Calculated properties

Calculations on K2Cd(TeO3)2 (space group R-3m) with r²SCAN+SOC yield a r2SCAN gap with the coupling of 3.98 eV.
With DFT (r2SCAN), we obtain for V3Mo7 (space group C2/m) a width of hyperbolic range of 0.00 eV and a mean interband ε2 from 800 to 2500 nm of 39.
Calculations on the (10-10) surface of SnAs (space group P63/mmc) (10.3 Å film) with DFT (r2SCAN) yield a surface energy of 0.54 J/m².
Calculations on Li2GaBSe4 (space group I-4) with DFT (PBEsol) yield a static permittivity of 8.7.
With DFT (r2SCAN), we obtain for Ta2MnOs (space group Fm-3m) a shear modulus of 95 GPa and a Young's modulus of 254 GPa.
With DFT (r2SCAN), we obtain for HfZrNi4In2 (space group P-6m2) a field gradient Vzz (Hf) of -13.6 ×10²¹ V/m², a field gradient's asymmetry (Hf) of 0.00, a quadrupole coupling size (Hf) of 1108 MHz, a highest NQR line (Hf) of 237 MHz, a field gradient Vzz (Zr) of -5.17 ×10²¹ V/m² and a field gradient's asymmetry (Zr) of 0.00.
With DFT (r2SCAN), we obtain for Ca6Pd3Ag (space group P2_1/m) a field gradient Vzz (Ag) of -5.61 ×10²¹ V/m² and a field gradient's asymmetry (Ag) of 0.84.
With r²SCAN with HSE06 band edges, we obtain for cobalt on the lithium site (Co(Li)) in cation-ordered rocksalt lithium orthoniobate (remark: further charges may be stable) a transition level above valence band (+4/+3) of 0.27 eV, a transition level below conduction band (+4/+3) of 5.24 eV, a transition level above valence band (+3/+2) of 1.10 eV, a transition level below conduction band (+3/+2) of 4.41 eV, a transition level above valence band (+2/+1) of 2.30 eV and a transition level below conduction band (+2/+1) of 3.22 eV.
Calculations on P on S's site next to Ti on Mo's site in 2H-MoS2 (space group P63/mmc) with DFT (r2SCAN) yield a transition level above valence band (-1/-2) of 0.47 eV.
With DFT (PBEsol), we obtain for Hf2ZnN (space group R-3m) a lowest optical phonon at the zone centre (negative if imaginary) of 115.8 cm⁻¹.
With r²SCAN0, we obtain for chalcopyrite CuInSe2 (space group I-42d) (+0.8% uniaxial strain along [110]) a theoretical smallest direct gap of 1.610 eV. In the lab, unstrained CuInSe2 (chalcopyrite, I-42d) shows a band gap of 1.02 eV (300 K).
With BLYP+D3(BJ), we obtain for CuGe2O5 (space group P-1) (at the lattice parameters of CdGe2O5) a largest spin moment on one atom of 0.586 μB.
Calculations on Cu3GaAl2Se6 (space group C2) with DFT (r2SCAN) yield an elastic constant (C46) of 0.0 GPa.
With GW (G₀W₀@PBE), we obtain for AlGaN2 (space group P3m1) (-1.2% uniaxial strain along [0001]) a theoretical smallest direct gap of 4.412 eV.
With DFT (r2SCAN), we obtain for Sc12MgIn3 (space group P4/mmm) a magnetisation of 0.23 T and a spin polarisation at Fermi level of 63 %.
Calculations on BeVF4 (space group Cmcm) with HSE06, on the structure from r²SCAN+rVV10, of the electrons alone, at long wavelengths yield a birefringence of 0.030 and a refractive index of 1.461.
Calculations on MnRu4Al3 (space group Pmmm) with DFT (r2SCAN) yield a mean Bader charge (Mn) of 0.73 e, a mean Bader charge (Ru) of -1.71 e and a mean Bader charge (Al) of 2.03 e.
Calculations on KAg5F6 (space group C2/m) with DFT (r2SCAN) yield a mean electron mass of 0.55 electron masses.
Calculations on CaMnSiO4 (space group Pnma) (evaluated at temperature T = 600 K) with r²SCAN+U yield a frequency below which heat is carried in 100 nm grains (50%) of 79 cm-1 and a frequency below which heat is carried in 100 nm grains (90%) of 398 cm-1.
With DFT (PBEsol), we obtain for a neutral strontium vacancy (V(Sr)) (site 1 of 2) in Sr8Sb5Te (space group I-4) (relative to the pure elements, supercell of 28 atoms) a defect formation energy of 3.51 eV.
With DFT (r2SCAN), we obtain for Ta4NbMn5 (space group P4/mmm) a states at Fermi level with spin-orbit coupling of 0.22 per eV per atom and a cohesive energy with spin-orbit coupling of 5.37 eV/atom.
Calculations on MnGe3S2Te2 (space group R-3m) with Hartree-Fock yield a net moment of 0.62 μB per atom.
Calculations on InGa2Te3 (space group C2/m) (temperature: 900, bands: hse06, doping: 19) with Boltzmann transport at a constant relaxation time (r²SCAN's bands fitted to HSE06's, with spin-orbit coupling) yield a Seebeck coefficient with 10¹⁹ electrons per cm³ at 900 K from the bands alone of -430 μV/K, a conductivity mass with 10¹⁹ electrons per cm³ at 900 K of 0.49 mₑ, a complexity factor with 10¹⁹ electrons per cm³ at 900 K of 2.6, a peak power factor with electrons at 900 K for 10 fs of 47.4 μW/(cm K²), a peak power factor with electrons at 900 K for 10 fs along the best axis of 70.1 μW/(cm K²) and a ratio of the best axis's peak power factor with electrons at 900 K to the worst axis's at that doping of 2.6.
With DFT (r2SCAN), we obtain for K14ZnGe16 (space group Pmn2_1) an electrons per atom (filled shells, K 3p) of 6.0, a band centre from the valence band top (filled shells, K 3p) of -14.81 eV, an electrons per atom (filled shells, Zn 3d) of 10, a band centre from the valence band top (filled shells, Zn 3d) of -7.24 eV, an electrons per atom (filled shells, Ge 4s) of 1.6 and a band centre from the valence band top (filled shells, Ge 4s) of -7.04 eV.
Calculations on MgTc2O8 (space group P-3m1) with r²SCAN+rVV10 yield a mean electron mass of 4.20 electron masses.
With DFT (r2SCAN), we obtain for Sc3Mg3CuGe2 (space group P-62m) a states at the Fermi level of 0.29 per eV per atom.
With DFT (r2SCAN), we obtain for Y3ScIn (space group Cmcm) a net moment of 0.00 μB per atom.
Calculations on Ag2PO4 (space group I4/mmm) with DFT (r2SCAN) (remark: without LO-TO splitting) yield a top optical phonon of 998 cm⁻¹.
Calculations on Ba9BiV5O24 (space group Cm) with DFT (r2SCAN) yield a net moment of 0.00 μB per atom.
With DFT (PBEsol), we obtain for TlCdInI2Br4 (space group C2) a theoretical band gap of 1.89 eV.
Calculations on CuNpTiS4 (space group Imma) with DFT (r2SCAN) yield an energy of formation of -1.43 eV per atom.
Calculations on BaOs(PO4)2 (space group C2/m) with DFT (r2SCAN) yield a sizes of spin moments (with spin-orbit coupling, Os) of 0.92 μB.